{"formula": "ScTiFe4", "sg": "F-43m", "xc": "r2SCAN + SOC", "m_L(Sc) with spins along the a direction [μ_B]": -0.002, "m_L(Ti) with spins along the a direction [μ_B]": -0.018, "m_L(Fe) with spins along the a direction [μ_B]": 0.033}
{"formula": "Pd4Pt2Zn", "sg": "C2/m", "xc": "r²SCAN", "mean Bader atomic volume of palladium [Å^3]": 14.8, "mean Bader atomic volume of platinum [Å^3]": 16.6, "mean Bader atomic volume of zinc [Å^3]": 10.8}
{"formula": "NbMo4Si", "sg": "Amm2", "xc": "r²SCAN", "DOS near E_F (about ±0.4 eV) [states/eV per atom]": 0.735, "maximum zone-centre vibrational frequency of the computational cell [cm⁻¹]": 308.3, "alloy formation enthalpy from the Cmmm parent compounds Nb5Si and Mo5Si [meV per atom]": -25.16}
{"formula": "rhabdophane-type neodymium orthophosphate", "case": "temperature: 600 K", "xc": "r²SCAN", "50% thermal conductivity accumulation frequency [cm⁻¹]": 57, "90% thermal conductivity accumulation frequency [cm⁻¹]": 198}
{"formula": "Ba2Ca2BiSbO", "sg": "I4mm", "xc": "HSE06 + SOC", "intrinsic σ/τ at room temperature [×10¹⁸ per Ω m s]": 0.00063, "intrinsic σ/τ at 600 K [×10¹⁸ per Ω m s]": 0.073, "intrinsic σ/τ at 900 K [×10¹⁸ per Ω m s]": 0.44}
{"formula": "Al2Ge4O11", "sg": "P-1", "xc": "r2SCAN+rVV10", "density [g/cc]": 3.79, "decomposition energy ΔE_d (compound minus competing phases) [meV per atom]": 114, "E_coh [eV/atom]": 5.46}
{"formula": "Ge3Sb4O12", "sg": "I-43d", "xc": "r²SCAN", "average volume per atom [Å³/atom]": 15.5}
{"formula": "Rh2Sb on Ge(110)", "xc": "r²SCAN", "areal energy density of the interface [J/m²]": -0.01}
{"formula": "Ru2I5Cl", "sg": "Amm2", "xc": "r2SCAN+rVV10", "density of states at the Fermi level [per eV per atom]": 0.13}
{"formula": "HfSeHBr", "sg": "R3m", "xc": "MACE-MPA-0+D3(BJ) (machine-learned potential)", "remark": "without LO-TO splitting", "highest Γ-point phonon frequency [cm⁻¹]": 1102}
{"formula": "Cs2KTbCl6", "sg": "Fm-3m", "xc": "r2SCAN+rVV10", "mean Bader atomic volume of cesium [Å^3]": 42.6, "mean Bader atomic volume of potassium [Å^3]": 18.7, "mean Bader atomic volume of terbium [Å^3]": 15.1, "mean Bader atomic volume of chlorine [Å^3]": 36.6}
{"formula": "HfTi2Al4", "sg": "I4/mmm", "xc": "PBEsol", "elastic stiffness coefficient c33 [GPa]": 200.2, "elastic stiffness coefficient c44 [GPa]": 78.17, "Voigt-Reuss-Hill Poisson ratio ν_VRH": 0.238, "longitudinal wave velocity of the polycrystalline aggregate [km/s]": 6.354, "speed of sound (shear waves, polycrystal) [km/s]": 3.724, "elastic-constant Debye temperature T_D [K]": 480.8}
{"formula": "orthorhombic Fe3Al2Si4(001)/tetragonal Ba2PbO4(112) interface", "xc": "r2SCAN+rVV10", "remark": "this method failed a lab check: work of separation", "work of separation [J/m²]": 3.03}
{"formula": "CsKNbSeS2", "sg": "P-1", "xc": "r2SCAN+rVV10", "m_e* (DOS) [m_e]": 2.0, "conduction band effective density of states N_c at room temperature [per cm³]": 7.1e+19, "energy separation between the two lowest conduction bands [eV]": 0.38, "m_h* [m_e]": 3.2, "m_dh* [m_e]": 6.7, "valence-band effective DOS at room temperature [per cm³]": 4.4e+20}
{"formula": "Ca2NiAs2", "sg": "Cmc21", "xc": "r²SCAN", "electric field gradient V_zz at Ni [×10²¹ V/m²]": -5.48, "asymmetry parameter of the electric field gradient at Ni": 0.36, "magnitude of e²qQ/h at the Ni site [MHz]": 21.4, "highest nuclear quadrupole resonance frequency of nickel [MHz]": 11.0}
{"formula": "Ba2Ca2BiPO", "sg": "I4mm", "case": "temperature: 600 K", "xc": "r2SCAN+rVV10", "median velocity of phonons carrying heat along the best-conducting direction [km/s]": 1.8, "κ-weighted median phonon lifetime for transport along the most conductive direction [ps]": 5.8}
{"formula": "Li2CoF4", "sg": "C2/m", "xc": "r2SCAN+U", "electric field gradient V_zz at Co [×10²¹ V/m²]": 9.05, "asymmetry parameter of the electric field gradient at Co": 0.93, "magnitude of e²qQ/h at the Co site [MHz]": 91.9, "highest nuclear quadrupole resonance frequency of cobalt [MHz]": 17.9}
{"formula": "Cs2Sn(NH2)6", "sg": "P-3", "xc": "r2SCAN and r2SCAN+rVV10", "electronic dielectric constant": 3.08, "ionic dielectric constant": 3.21, "real part of the refractive index": 1.75, "optical birefringence": 0.057, "normal-incidence reflectivity from ε_∞": 0.075, "clamped-ion polarisability [Å³ per formula unit]": 22.2}
{"formula": "Nb3MoS5Se3", "sg": "P3m1", "xc": "r2SCAN+D3(BJ)", "DOS near E_F (about ±0.4 eV) [states/eV per atom]": 0.537}
{"formula": "C21H13ClO", "sg": "P-1", "xc": "r2SCAN+rVV10", "heat of formation [eV/atom]": -0.02}
{"formula": "cubic SrF2(111)/cubic PbS(100) interface, coincidence cell 2", "xc": "r2SCAN+rVV10", "work of separation [J/m²]": 0.330, "minimum interfacial distance [Å]": 2.76, "interface dipole potential [eV]": -0.167}
{"formula": "Ga7AlP8", "sg": "F-43m", "case": "electrons", "xc": "PBEsol on HSE06 bands + SOC", "total density-of-states effective mass at room temperature [m_e]": 1.4, "effective density of states N_eff at room temperature [×10¹⁹ per cm³]": 4.2, "S (model, 1e18 cm⁻³, 300 K) [μV/K]": -470, "PF_max (model, 300 K) [μW/(cm K²)]": 40, "electronic dielectric constant": 9.10, "static relative permittivity": 11.1}
{"formula": "rhombohedral barium cerate", "sg": "R-3c", "observed": "BaCeO3 (perovskite, Pnma): formation enthalpy = -1688.6 kJ/mol (powder, 298 K, solution calorimetry)", "xc": "r2SCAN+rVV10", "heat of formation [eV/atom]": -3.48}
{"formula": "La3ZnGaSe7", "sg": "P6_3", "case": "antisite Zn on the Ga sublattice, under the most favorable growth conditions for the defect", "xc": "r2SCAN+rVV10 with HSE06 band edges", "formation energy with the Fermi level at midgap [eV]": 0.27}